Calculated properties

[r2SCAN+rVV10] MoxW1−xSe2 (x = 0.5)/MoSSe van der Waals heterostructure: interfacial binding energy (Eb) = 17.5 meV Å⁻², interlayer separation = 3.54 Å, interface dipole = 0.0135 eV
[r2SCAN+rVV10] PbI2/GeH van der Waals heterostructure: interfacial binding energy (Eb) = 6.59 meV Å⁻², interlayer separation = 2.86 Å, interface dipole = -0.0324 eV
[r2SCAN+rVV10] MoS2/MoO3 van der Waals heterostructure (remark: unreliable, as it has next to no gap): interfacial binding energy (Eb) = 11.4 meV Å⁻², interlayer separation = 2.98 Å
[r2SCAN+rVV10] BiOCl/MoO3 van der Waals heterostructure: interfacial binding energy (Eb) = 8.16 meV Å⁻², interlayer separation = 2.93 Å, interface dipole = 0.0188 eV